EuMgCdAs2 (space group P3m1) / hybrid DFT (HSE06) / calculated bandgap 0.85 eV
Zr3In3Al2 (space group P-62m), on the lattice of Ti3In3Al2 / vdW-DF3-opt2 / calculated bandgap 0.00 eV
KCl2 (space group C2/m) / BEEF-vdW / calculated bandgap 2.53 eV
MgBeS2 (space group I-42d) / DD-r²SCANH / calculated bandgap 5.00 eV
InGa3Te2Se2 (space group Cm), uniaxial strain ε = -3% along [010] / DFT-LDA / calculated bandgap 0.22 eV
C4H14CaN2O7 (space group P-1) / hybrid DFT (HSE06) / calculated bandgap 6.23 eV
YInAl2N4 (space group C2/m) / SCAN+rVV10 / calculated bandgap 2.35 eV
C8H8O3S (space group P21/c) / hybrid DFT (HSE06) / calculated bandgap 4.12 eV
HfTi3O8 (space group Ia-3) / hybrid DFT (HSE06) / calculated bandgap 3.92 eV
C10Cl8 (space group P21/c) / DD-r²SCANH / calculated bandgap 4.18 eV
Ba2LaRuO6 (space group R-3) / GW (G₀W₀@r²SCAN) (remark: not the ground state) / calculated bandgap 1.87 eV
KBe2B3O7 (space group C2/c) / hybrid DFT (HSE06) / calculated bandgap 7.36 eV
Sc3Co2RhPt6 (space group C2/m) / hybrid DFT (HSE06) / calculated bandgap 0.00 eV
MgHgGe2P4 (space group I-4), uniaxial strain ε = +2.4% along [001] / DFT (PBEsol) / calculated bandgap 0.96 eV
Ti5NbPt2 (space group P-4m2) / DFT (r2SCAN) / calculated bandgap 0.00 eV
orthorhombic Sb2S3, structure relaxed with r2SCAN+rVV10 / QSGW with the vertex / calculated bandgap 1.97 eV; vs lab value: band gap = 1.72 eV (orthorhombic, 298 K, direct)
Ca10Ti9H4O26 (space group Pm) / DFT (r2SCAN) / calculated bandgap 2.37 eV
Pd(IO3)2 (space group Pbca), structure relaxed with r2SCAN+rVV10 / G₀W₀@r²SCAN, plus r²SCAN's shift by spin-orbit coupling / calculated bandgap 2.75 eV
NbAu2 (space group P6/mmm), (11-20) surface, 9.2 Å film / HISS / calculated bandgap 0.00 eV
BaSrO2 (space group R-3m) / DFT (r2SCAN) / calculated bandgap 3.03 eV
NiTi3S6 (space group R-3) / hybrid DFT (HSE06) / calculated bandgap 0.00 eV; vs lab value: Ni0.3333TiS2 (alloy): band gap = 0 eV (a metal, no gap)
BeZn3Te4 (space group R3m), +2.25% shear, axes [1-100] and [0001] / DFT-LDA / calculated bandgap 1.35 eV
PbBi2Se2S2 (space group R-3m) / r²SCAN+rVV10 / calculated bandgap 0.65 eV
paraelectric BaAl2O4, uniaxial strain ε = -1.5% along [1-100] / hybrid DFT (HSE06) / calculated bandgap 5.64 eV; vs lab value: unstrained BaAl2O4 (P63): band gap = 5.8 eV (approximate)
Pt8Zn2Ge (space group C2/m) / hybrid DFT (HSE06) / calculated bandgap 0.00 eV
SrAs2S4 (space group Cc) / r²SCAN+rVV10 / calculated bandgap 1.93 eV
α-Bi2Mo3O12, geometry: r2SCAN / B3LYP / calculated bandgap 4.08 eV; vs lab value: band gap = 2.88 eV
BaSnS3 (space group Pnma) / hybrid DFT (HSE06) / calculated bandgap 1.71 eV
Sn3Pt2S10 (space group C2/m), two-dimensional (2D) nanosheet, thickness 1 layer / HSE06+D3(BJ) / calculated bandgap 2.59 eV
Mg2RhSi (space group P63/mmc) / hybrid DFT (HSE06) / calculated bandgap 0.00 eV
LiYF4 (space group I41/a), geometry: r2SCAN / hybrid DFT (HSE06) / calculated bandgap 10.33 eV; vs lab value: band gap = 10.0 eV (scheelite)
TiPdZn (space group P4/nmm) / DFT (r2SCAN) / calculated bandgap 0.00 eV